| Formula | Space group | Method | Result |
|---|---|---|---|
| RbKCl2 | Fm-3m | DFT-HSE06 | cell volume 472.9 Å³; number of formula units Z 4; volume per atom 29.56 Å³ |
| C<sub>14</sub>H<sub>4</sub>I<sub>6</sub>N<sub>4</sub> | P-1, triclinic | PBEsol+D3 | cell volume (28 atoms) 499.9 Å³; volume per atom 17.85 Å³ |
| MgBe<sub>2</sub>As<sub>2</sub> (magnesium beryllium arsenide) | P-3m1, trigonal | DFT-PBE | cell volume 80.40 Å³; number of atoms in the cell 5 |
| Sc<sub>2</sub>InN (scandium indium nitride) | P6<sub>3</sub>/mmc, hexagonal | DFT-r2SCAN | cell volume (Z = 2) 137.1 Å³ |
| Nb<sub>2</sub>Zn<sub>5</sub>Ga intermetallic | I4/mmm, tetragonal | DFT-r2SCAN | cell volume (Z = 2) 238.2 Å³ |
| Ca<sub>2</sub>GeSi | Amm2, orthorhombic | DFT-PBEsol | cell volume 187.9 Å³; number of formula units Z 2; volume per atom 23.49 Å³ |
| SbAsSe<sub>3</sub> | Pnma, orthorhombic | HSE06+D3 | cell volume 482.6 Å³; number of atoms in the cell 20; volume per atom 24.13 Å³ |
| Sc<sub>16</sub>Ge<sub>11</sub>Te | P-4, tetragonal | DFT-r2SCAN | cell volume 570.4 Å³; number of atoms in the cell 28 |
| BaZnF<sub>4</sub> (barium zinc fluoride) | Cmc2<sub>1</sub>, orthorhombic | DFT (LDA) | cell volume (Z = 4) 333.4 Å³; volume per atom 13.89 Å³ |
| VIr intermetallic | Pm-3m, cubic | DFT-HSE06 | cell volume 28.25 Å³; number of formula units Z 1; volume per atom 14.12 Å³ |
| CuSbPCl | P3m1, trigonal | optB88-vdW | cell volume 86.96 Å³; number of atoms in the cell 4 |
| Co3AuN | Pm-3m | OFR2 | cell volume (5 atoms) 54.59 Å³ |
| SrAl<sub>2</sub>P<sub>2</sub> (strontium aluminum phosphide) | P6<sub>3</sub>/mmc, hexagonal | PET-OMAD-S+D3(BJ) (machine-learned potential) | cell volume 215.5 Å³; number of atoms in the cell 10; volume per atom 21.55 Å³ |
| Ba<sub>6</sub>Hf<sub>5</sub>S<sub>16</sub> (barium hafnium sulfide) | I4/mmm, tetragonal | r²SCAN+rVV10 | cell volume (54 atoms) 1366 Å³ |
| K<sub>2</sub>SrLa<sub>3</sub>Ca<sub>6</sub> intermetallic | I4mm, tetragonal | HISS | cell volume (Z = 2) 1182 Å³; volume per atom 49.24 Å³ |
| Hf<sub>6</sub>CO<sub>2</sub> | P-31m, trigonal | vdW-DF3-opt1 | cell volume 137.1 Å³; number of atoms in the cell 9 |
| Ti<sub>3</sub>Lu<sub>2</sub>O<sub>7</sub>S<sub>2</sub> | Cmc2<sub>1</sub>, orthorhombic | DFT-HSE06 | cell volume (Z = 4) 808.1 Å³ |
| SrAg<sub>2</sub>Te<sub>2</sub> (strontium silver telluride) | P-3m1, trigonal | DFT-HSE06 | cell volume 148.1 Å³; number of atoms in the cell 5; volume per atom 29.61 Å³ |
| MnCo<sub>2</sub>Ga<sub>3</sub> intermetallic | P4/mmm, tetragonal | DFT-r2SCAN | cell volume 74.40 Å³; number of formula units Z 1 |
| ZrHfSe4 | Cmmm | DFT-PBE | cell volume (12 atoms) 319.7 Å³; volume per atom 26.64 Å³ |
| GaAlSb2 | R3m | PET-OMat-S (machine-learned potential) | cell volume (hexagonal axes) 361.6 Å³; number of atoms in the cell 12 |
| HfNb<sub>2</sub>V<sub>3</sub>N<sub>6</sub> (hafnium niobium vanadium nitride) | P3m1, trigonal | DFT-PBE | cell volume (12 atoms) 118.4 Å³ |
| CrKRbCsF<sub>6</sub> | F-43m, cubic | DFT-PBEsol | cell volume (Z = 4) 697.6 Å³ |
| 2H-CuScO2 | P63/mmc | DFT-PBE | cell volume (Z = 2) 104.8 Å³ |
| Sc<sub>3</sub>Rh<sub>2</sub>Zn intermetallic | P4/mmm, tetragonal | DFT (LDA) | cell volume 97.80 Å³; number of formula units Z 1 |
| Cu<sub>6</sub>Sn intermetallic | R-3m, rhombohedral | GFN1-xTB (tight binding) | cell volume (hexagonal axes, Z = 3) 295.4 Å³ |
| ReFe<sub>3</sub>Ge<sub>8</sub> (rhenium iron germanide) | C222, orthorhombic | DFT (LDA) | cell volume (Z = 2) 335.8 Å³; volume per atom 13.99 Å³ |
| InAlSe<sub>2</sub> (indium aluminum selenide) | I4/mcm, tetragonal | r²SCAN+rVV10 | cell volume 405.4 Å³; number of formula units Z 4 |
| β-GaN | - | PET-OMat-S (machine-learned potential) | cell volume (Z = 4) 94.06 Å³ |
| GeSe<sub>2</sub>O<sub>6</sub> | P2<sub>1</sub>/c, monoclinic | r²SCAN+D3(BJ) | cell volume 249.0 Å³; number of atoms in the cell 18; volume per atom 13.83 Å³ |
| TaFe4 | I4/m | DFT-r2SCAN | cell volume 127.6 Å³; number of formula units Z 2 |
| La<sub>2</sub>U<sub>2</sub>O<sub>7</sub> (lanthanum uranium oxide) | Fd-3m, cubic | r²SCAN+U | cell volume 1412 Å³; number of formula units Z 8 |